NiAu₃In₈ (Pm-3m) by vdW-DF-cx -> unit cell volume 270.9 Å³, number of formula units Z 1
orthorhombic perovskite scandium aluminate by rigid-ion Morse (force field) -> unit cell volume 189.9 Å³, number of formula units Z 4
NaVN₂ (Fd-3m) by PBEsol -> unit cell volume (32 atoms) 544.6 Å³
Zr6Ta2NbC2N7 (R3m) by r2SCAN -> unit cell volume (hexagonal axes, Z = 3) 630.2 Å³
AuAg4 (I4/m) by PET-MAD-S 1.6 (machine-learned potential) -> unit cell volume 175.4 Å³, number of formula units Z 2
sillenite-type Bi₁₂AlO₂₀ by r2SCAN -> unit cell volume 1032 Å³, number of atoms in the cell 66
ilmenite-type magnesium metagermanate by r2SCAN+rVV10 -> unit cell volume (hexagonal axes, 30 atoms) 288.8 Å³
zinc-blende ZnS (F-43m) by optB88-vdW -> unit cell volume (Z = 4) 160.3 Å³
Ba₄SbAsO (I4mm) by r2SCAN -> unit cell volume 491.5 Å³, number of atoms in the cell 14
Sr2Ru4Si3Ge (Amm2) by LDA -> unit cell volume 351.0 Å³, number of formula units Z 2
Sc₂InN₃ (I4/mmm) by vdW-DF-cx -> unit cell volume (12 atoms) 141.1 Å³, volume per atom 11.76 Å³
Ni4BC (P4/mmm) by PBEsol -> unit cell volume 54.17 Å³, number of formula units Z 1, volume per atom 9.029 Å³